r²SCAN predicts that tetragonal MgLa4Cu in P4/mmm, tetragonal has a volume of the conventional unit cell of 185.7 Å³, a number of formula units Z of 1 and a volume per atom of 30.95 Å³.
SevenNet-l3i5 (machine-learned potential) gives trigonal Sn2GeC9 in P3m1, trigonal a unit cell volume of 121.1 Å³ and a number of atoms in the cell of 12.